Computed values

## alpha-AlCaF5
DFT-r2SCAN results
volume of the conventional unit cell (28 atoms): 365.7 Å³

## tetragonal BaO6PbTi2 (P4mm)
DFT-r2SCAN results
volume of the conventional unit cell (Z = 1): 127.3 Å³
volume per atom: 12.73 Å³

## tetragonal In5N2P2Sb (I-4m2)
DFT-PBEsol results
volume of the conventional unit cell: 449.8 Å³
number of atoms in the cell: 20

## monoclinic Ba3Ga2GeSi (C2/c)
MACE-MPA-0 (machine-learned potential) results
volume of the conventional unit cell: 865.2 Å³
number of formula units Z: 4
volume per atom: 30.90 Å³

## HfTiGe2 (R-3m)
PET-OMAD-S (machine-learned potential) results
volume of the conventional unit cell (hexagonal axes): 215.8 Å³
number of atoms in the cell: 12

## cubic EuGa3 (Pm-3m)
DFT-r2SCAN results
volume of the conventional unit cell: 81.08 Å³
number of atoms in the cell: 4

## monoclinic B2InN2Sb (Cm)
PBE+D4 results
volume of the conventional unit cell: 186.2 Å³
number of atoms in the cell: 12
volume per atom: 15.52 Å³

## tetragonal Fe2P2Sc (I4/mmm)
DFT-r2SCAN results
volume of the conventional unit cell (Z = 2): 126.2 Å³

## PbSb2O6-type CaO6Sb2 (P-31m)
r2SCAN+rVV10 results
volume of the conventional unit cell: 118.8 Å³
number of formula units Z: 1

## trigonal AlGa5PSb5 (P3m1)
r2SCAN+SOC results
volume of the conventional unit cell (Z = 1): 329.8 Å³
volume per atom: 27.48 Å³

## cubic AuGa2 (Fm-3m)
DFT-PBE results
volume of the conventional unit cell (Z = 4): 237.9 Å³

## hexagonal SbSc (P63/mmc)
DFT-PBEsol results
volume of the conventional unit cell (4 atoms): 121.2 Å³
volume per atom: 30.29 Å³